DFT results

## Cr2SeTe (Pmn21)
PBEsol results
total magnetic moment per formula unit: 0.00 μB

## Au3Ga (Pmmn)
r2SCAN results
total magnetic moment per formula unit: 0.00 μB

## Cs2NiFeO4 (R-3)
r2SCAN+U results
total magnetic moment per formula unit: 0.00 μB

## MoMn2Al5 (I4/mmm)
r2SCAN results
remark: another spin order may be lower
total magnetic moment per formula unit: 5.07 μB

## W7Mo (R-3m)
r2SCAN results
total magnetic moment per formula unit: 0.00 μB

## η-Mn3N2
r2SCAN results
total magnetic moment per formula unit: 0.00 μB

## MnFeAl (P4/nmm)
r2SCAN results
remark: doubtful: it relaxed to a cell whose proportions differ from the given one's by over 8%; other calculations of this phase find no net moment
total magnetic moment per formula unit: 4.30 μB

## SrCaFeGeO6 (I-4m2)
PBEsol results
remark: another spin order may be lower
total magnetic moment per formula unit: 3.50 μB

## AgZnInSe3 (C2221)
r2SCAN+rVV10 results
total magnetic moment per formula unit: 0.00 μB

## FeRhPt (I4mm)
MS-B86bl results
remark: not the ground state
total magnetic moment per formula unit: 3.46 μB

## GdRu2Al10 (Cmcm)
r2SCAN results
total magnetic moment per formula unit: 0.00 μB

## La5Sn3Se (P63/mcm)
LDA results
total magnetic moment per formula unit: 0.00 μB

## PbTeO3 (P41)
r2SCAN results
total magnetic moment per formula unit: 0.00 μB

## LiBe4AlN4 (P2/c)
r2SCAN results
total magnetic moment per formula unit: 0.00 μB

## Li2TlBO3 (C2/m)
r2SCAN results
total magnetic moment per formula unit: 0.00 μB

## cubic Heusler Mn3Ge (Fm-3m)
PBEsol results
remark: doubtful; another spin order may be lower
total magnetic moment per formula unit: 1.04 μB